Simulation summary

| Crystal | Symmetry | Theory | Resistivity × MFP, worst axis [×10⁻¹⁶ Ω m²] |
|---|---|---|---|
| TiNi6Al3 | P21/m | DFT (r2SCAN) | 28.1 |
| Mg₂Ir₂B | Cmmm, orthorhombic | DFT (r2SCAN) | 31.1 |
| Pd₆ZnIn₃ | P2₁/m, monoclinic | DFT (r2SCAN) | 20.1 |
| CaNiCuGa | R3m, rhombohedral | DFT (r2SCAN) | 27.8 |